DFT results

MnSe2I12 (C2/m) | r²SCAN+U+rVV10 | conventional cell volume: 1395 Å³ | number of formula units Z: 2